Computed values

[r2SCAN] BaGe2O5 (Cmce), at T = 300 K: phonon thermal conductivity = 4.7 W/m-K, isotopically pure κph = 4.8 W/m-K, phonon thermal conductivity κph in grains of size 100 nm = 3.2 W/m-K, lattice contribution to the thermal diffusivity = 1.9 mm²/s, volumetric heat capacity at constant volume = 2.52 MJ/(m³ K), heat-capacity-weighted anharmonic phonon linewidth as a percentage of frequency = 1.7